First-principles data

orthorhombic NaNH₂ / r²SCAN / electron Frohlich coupling: 2.48 / electron polaron binding: 124 meV / electron polaron mass: 0.75 m_e / hole Frohlich coupling: 6.24 / mean longitudinal polar phonon: 49 meV
Bi₆ZrO₁₆P₂ (C2, no. 5) / r²SCAN / electron Frohlich coupling: 2.63 / electron polaron binding: 128 meV / electron polaron mass: 1.0 m_e / hole Frohlich coupling: 5.38 / hole polaron binding: 271 meV / mean longitudinal polar phonon: 47 meV
ZnAl2SeS3 (P1) / r²SCAN / electron Frohlich coupling: 0.812 / electron polaron binding: 37 meV / electron polaron mass: 0.43 m_e / hole Frohlich coupling: 1.65 / hole polaron binding: 75 meV / hole polaron mass: 1.9 m_e
langasite-type Ga₂Ba₃Ge₄O₁₄ / r²SCAN / electron Frohlich coupling: 1.96 / electron polaron binding: 112 meV / electron polaron mass: 0.55 m_e / hole Frohlich coupling: 7.33 / mean longitudinal polar phonon: 55 meV
C₁₀H₂₄CdCl₂N₄S₂ (P1̄, no. 2) / r²SCAN+rVV10 and r²SCAN / electron Frohlich coupling: 7.21 / hole Frohlich coupling: 9.45 / mean longitudinal polar phonon: 26 meV
AlCaPO (Pmc2₁, no. 26) / r²SCAN / electron Frohlich coupling: 0.950 / electron polaron binding: 54 meV / electron polaron mass: 0.39 m_e / hole Frohlich coupling: 1.71 / hole polaron binding: 99 meV / hole polaron mass: 1.5 m_e